Calculated properties

1. half-Heusler TiIrAs [F-43m]: DFT-HSE06 unit cell volume (12 atoms) 202.9 Å³
2. WC-type TaC [P-6m2]: DFT-PBEsol unit cell volume 22.68 Å³, number of atoms in the cell 2